DFT results

Crystal, Symmetry, Case, Functional, Result
Mg2PbN2, "P-3m1, no. 164", at the lattice parameters of CaMg2N2, PBEsol, mean nearest-neighbour (NN) spacing 2.199 Å; average distance from the Pb site to its 6 nearest neighbors 2.689 Å
perovskite RhSrO3, "Pnma, no. 62", "double counting: following, kelvin: 600", "PBEsol+DMFT at 600 K, paramagnetic", DMFT spectral gap in the paramagnetic state 0.0 eV; DMFT mass renormalization 1.6; DMFT Sommerfeld coefficient C_el/T per formula unit 24.7 mJ/(mol K²); largest long-lived local moment along one axis in paramagnetic DMFT 0.5 μB; largest unscreened (instantaneous) local moment along one axis within DMFT 1.41 μB
CsCl-type YMg, -, under uniaxial strain of +2.4% in the [110] direction, PBEsol, electron-phonon resistivity at 300 K 46 μΩ cm
Rh6PaAs4, "P-6m2, no. 187", -, r²SCAN, ΔE_f -0.7 eV/atom
Al2CoRu, "P4/mmm, no. 123", -, SCAN, density of electronic states g(E) within roughly 0.2 eV on either side of the Fermi level 0.445 states/eV per atom; Fermi velocity averaged over the Fermi surface 4.792 10⁵ m/s
CdCaAsI, "Pmm2, no. 25", -, PBE0@PBE, calculated VBM–CBM gap 2.4 eV
RuLu, "Pm-3m, no. 221", -, r²SCAN, density of electronic states g(E) within roughly 0.2 eV on either side of the Fermi level 0.937 states/eV per atom; Fermi velocity averaged over the Fermi surface 5.314 10⁵ m/s
Ga2Mg2La, "I4/mmm, no. 139", -, r²SCAN, calculated VBM–CBM gap 0.0 eV